Simulation summary

formula, symmetry, functional, reflectance at 450 nm [%], reflectance at 550 nm [%], reflectance at 633 nm [%], reflectance at 650 nm [%]
SrCa₆Mg₆, Immm, r²SCAN, 64, 72, 79, 80